the La-Co-Sn compound La3CoSn (Pm-3m, no. 221) ((111)-plane biaxial strain: +0.8%) was studied in PBEsol+DMFT, where its coefficient of the T-linear term in the electronic heat capacity equals 9.525 mJ/(mol K²). The (001) surface of Ba2CuO4 (I4/mmm) (12.8 Å film) was studied in PBEsol+DMFT, where its coefficient of the T-linear term in the electronic heat capacity equals 2.429 mJ/(mol K²).